{"formula": "Mo3Zn2N", "sg": "P4132", "xc": "r²SCAN", "remark": "metallic, and in good metals electrons carry most of the heat", "bulk over shear modulus": 2.17, "longitudinal sound speed [km/s]": 6.50, "transverse sound speed [km/s]": 3.48, "mean sound speed [km/s]": 3.88, "Debye temperature [K]": 492, "minimum lattice thermal conductivity [W/(m K)]": 1.4}
{"formula": "NASICON-type Fe2Na4O12P3", "xc": "r²SCAN+U", "bulk over shear modulus": 1.99, "longitudinal sound speed [km/s]": 7.09, "transverse sound speed [km/s]": 3.89, "mean sound speed [km/s]": 4.34, "Debye temperature [K]": 570, "minimum lattice thermal conductivity [W/(m K)]": 1.6}